DFT results

Task: estimate the r2SCAN result for Pt2RuNi8 [No. 2].
Answer: volume 11.9 Å³/atom

Q: What does r2SCAN give for InMgGd [No. 189]?
A: The resistivity–mean free path product along the worst axis is 187 ×10⁻¹⁶ Ω m².

Task: estimate the r2SCAN+rVV10 result for LuKRb2Br6 [No. 225].
Answer: electron band mass 0.40 m_e

Task: estimate the r2SCAN result for Nb3Fe [P21/m].
Answer: Nb 4d contribution to N(EF) in states per eV per Nb atom 0.63 and Fe 3d contribution to N(EF) in states per eV per Fe atom 0.69

Task: estimate the r2SCAN result for Ba5NiAg [C2/c].
Answer: plasma frequency ωp 1.56 eV, root mean square (RMS) electron velocity on the Fermi surface 2.41 ×10⁵ m/s, bulk resistivity × electron mean free path 52.1 ×10⁻¹⁶ Ω m², lowest Drude plasma frequency 1.45 eV, maximum plasma frequency 1.69 eV and resistivity × MFP along the best axis 44.7 ×10⁻¹⁶ Ω m²

Q: What does PBEsol give for TlNaS [No. 156]?
A: The softest optical mode frequency at q = 0 (negative if unstable) is 106.2 1/cm, the mean electronic dielectric constant ε∞ is 6.708 and the isotropically averaged refractive index n(λ → ∞) is 2.590.

Q: What does r2SCAN+rVV10 give for ScCuSrTe3 [No. 11]?
A: The electron effective mass for density of states calculations is 1.2 m_e, the Nc at room temperature is 3.2e+19 per cm³, the energy separation between the two lowest conduction bands is 0.35 eV, the valence-band hole effective mass is 0.55 m_e, the DOS effective mass m*_DOS (holes) is 0.99 m_e and the effective density of states in the valence band at room temperature is 2.5e+19 per cm³.

Task: estimate the r2SCAN+rVV10 result for HgLiNa2Cl5 [No. 36].
Answer: energy above the convex hull 44 meV atom⁻¹, atomization energy per atom 2.91 eV atom⁻¹, theoretical density 3.54 g/cm³ and ΔHf (incl. SOC) -1.661 eV atom⁻¹

Task: estimate the r2SCANh result for MgZnIn4Ge2N8 [P1].
Answer: volume 13.3 Å³/atom

Task: estimate the PBEsol result for Sr2SiGeO6 [P21].
Answer: theoretical density 4.280 g/cm³, lattice parameter a 4.368 Å, lattice parameter b 12.17 Å, lattice parameter c 5.428 Å, cell angle beta (conventional cell) 90.34 ° and mean first-shell distance at the Sr site 2.675 Å

Task: estimate the r2SCAN result for Bi6Ca4O13 [No. 38].
Answer: ε∞ 4.98, ε_ion 23.9, refractive index 2.23, refractive index anisotropy (Δn) 0.210, sub-gap reflectivity R 0.145 and electronic polarizability αe 51.1 Å³ per formula unit

Q: What does r2SCAN+rVV10 give for SnCd3Cl8 [No. 166]?
A: The NN Cd–Cl separation is 2.64 Å and the NN Sn–Cl separation is 2.82 Å.

Task: estimate the r2SCAN+rVV10 result for a disordered solid solution of In0.625Ga0.375Se [No. 160].
Answer: mixing enthalpy 11.7 meV atom⁻¹, interaction parameter Ω 0.100 eV per shared site, theoretical density 5.32 g/cm³ and relative volume of mixing ΔV_mix/V_Vegard 0.3 %

Task: estimate the r2SCAN result for SrNiIn [Pnma].
Answer: magnitude of e²qQ/h at the Ni site 6.63 MHz, highest NQR transition frequency for Ni 3.35 MHz, EFG Vzz (In) -7.48 ×10²¹ V/m², EFG asymmetry parameter η at the In site 0.16, magnitude of e²qQ/h at the In site 140 MHz and highest NQR transition frequency for In 23.2 MHz

Q: What does r2SCAN+rVV10 give for Ba3Pd2As3 [Cmcm]?
A: The ⟨ε2^inter⟩ (800–2500 nm) is 6.9.

Task: estimate the r2SCAN result for Mn [No. 63].
Answer: resistivity–mean free path product along the worst axis 15.2 ×10⁻¹⁶ Ω m²